| Compound | Space group | System | Theory | Remark | Result |
|---|---|---|---|---|---|
| triclinic Li2NiW2O8 | No. 2 | evaluated at temperature T = 600 K | r²SCAN+U | - | 50% thermal conductivity accumulation frequency 68 1/cm; 90% thermal conductivity accumulation frequency 328 1/cm |
| tetragonal YNi2Sn2 | No. 139 | - | r²SCAN | - | reflectance at a wavelength of 450 nm 39 %; reflectance at a wavelength of 550 nm 41 %; reflectance at a wavelength of 633 nm 35 %; reflectance at a wavelength of 650 nm 35 % |
| triclinic C24H22N8O8Zn | No. 2 | - | r²SCAN+rVV10 | - | minimum Zn–N interatomic distance 2.08 angstrom |
| cubic AuInSn | No. 216 | - | PET-OMAD-S (machine-learned potential) | without LO-TO splitting | highest phonon wavenumber at q = 0 (without LO–TO splitting) 116 1/cm |
| monoclinic Sr4InP | No. 15 | - | HSE | - | calculated VBM–CBM gap 0.0 eV |
| cubic CdSe (110) deposited on AgInSe2 (110) | - | - | r²SCAN+rVV10 | not checked against measurements | valence band offset Ev(CdSe) − Ev(AgInSe2) -0.41 eV; conduction band offset Ec(CdSe) − Ec(AgInSe2) 0.17 eV |
| orthorhombic Sr4NiGa3 | No. 25 | - | r²SCAN | - | real permittivity ε′ at 633 nm -3.6; imaginary part of the dielectric constant at a wavelength of 633 nm 11 |
| monoclinic Bi2FeHfO6 | No. 14 | - | r²SCAN+U | - | Fe-projected spin moment magnitude from a calculation with spin-orbit coupling 3.46 Bohr magnetons |
| triclinic Li8OsO6 | No. 2 | - | r²SCAN | - | Os 5d electron count per atom (filled states) 5.8; occupied Os 5d band center relative to the valence band maximum -3.93 eV; O 2p electron count per atom (filled states) 5.3; occupied O 2p band center relative to the valence band maximum -4.45 eV |
| orthorhombic SrAu10In2 | No. 69 | - | r²SCAN | - | Sr 4d projected DOS at the Fermi level (states/eV per Sr atom) 0.26; Au 5d projected DOS at the Fermi level (states/eV per Au atom) 0.072; In 5s projected DOS at the Fermi level (states/eV per In atom) 0.14; In 5p projected DOS at the Fermi level (states/eV per In atom) 0.32 |
| Mg2In3GaO8 | R-3m | - | AM05 | doubtful: it includes the strain energy of another functional's geometry | E_f -1.9 eV/atom |
| a-As6Se94 | - | - | r²SCAN+rVV10 | a learned potential made the glass | high-frequency dielectric constant ε∞ 7.73; static dielectric constant ε0 9.90 |
| triclinic CuC10N2H8Br4 | No. 2 | - | r²SCAN+rVV10 shifted to the HSE06 gap | - | refractive index in the long-wavelength limit 1.85; optical dielectric constant 3.44; real part of the complex refractive index at 589 nm 1.91; birefringence in the long-wavelength limit 0.237; birefringence at 589 nm 0.230; νd 20 |
| orthorhombic MnFe3B4 | No. 25 | - | r²SCAN | - | magnetic moment per atom 1.0 μB/atom |
| tetragonal Pt5SnP | No. 123 | - | HSE | - | E_f -0.6 eV/atom |
| cubic Cu3N | - | element: H | the filling of voids (r²SCAN) | - | number of H atoms inserted per formula unit 2 |